Computed values

Task: estimate the rev-vdW-DF2 result for BiSnAu in R-3m.
Answer: cell volume V (hexagonal axes) 511.1 Å³ and number of atoms in the cell 18

Task: estimate the r2SCAN+rVV10 result for Hg4SnSe4Te in R3m (remark: doubtful: two programs disagree under rVV10).
Answer: cell volume V (hexagonal axes, 30 atoms) 739.0 Å³

Task: estimate the DFT-r2SCAN result for LiGd2S3 in C2/c.
Answer: cell volume V (24 atoms) 508.6 Å³

Q: What does r2SCAN+rVV10 give for WSSe in P-3m1?
A: The cell volume V is 116.0 Å³ and the number of formula units Z is 2.

Q: What does DFT-PBEsol give for ErTa in P-6m2?
A: The cell volume V (2 atoms) is 42.24 Å³ and the volume per atom is 21.12 Å³.

Q: What does optB88-vdW give for Cu3Te2 in P4mm?
A: The cell volume V is 104.4 Å³ and the number of formula units Z is 1.

Q: What does DFT-r2SCAN give for VTi4Ge3 in I4/mcm?
A: The cell volume V is 493.1 Å³ and the number of formula units Z is 4.

Task: estimate the DFT-r2SCAN result for W3Si2Ge4 in C2.
Answer: cell volume V 260.6 Å³ and number of formula units Z 2